{"formula": "MgNiPd4Ga2", "sg": "P4/mmm", "xc": "DFT (r2SCAN)", "NN Ni–Pd separation [Å]": 2.63, "NN Pd–Ga separation [Å]": 2.63, "NN Mg–Pd separation [Å]": 2.69}